[r2SCAN meta-GGA] As1 P1 Ru1 [No. 31]: largest shear thickness coupling k2 = 0.0 %, largest clamped film e31f = 0.16 C/m², largest harvesting figure = 0.1 GPa
[r2SCAN meta-GGA] Ga4As3P [P-43m]: largest shear thickness coupling k2 = 0.7 %, largest clamped film e31f = 0.22 C/m², largest harvesting figure = 0.4 GPa
[r2SCAN meta-GGA] Na1 S7 Si1 Y3 [No. 173]: largest shear thickness coupling k2 = 24.5 %, largest clamped film e31f = 1.71 C/m², largest harvesting figure = 13.4 GPa
[r2SCAN meta-GGA] B2 F2 O3 Pb1 [No. 157]: largest shear thickness coupling k2 = 10.3 %, largest clamped film e31f = 1.08 C/m², largest harvesting figure = 9.4 GPa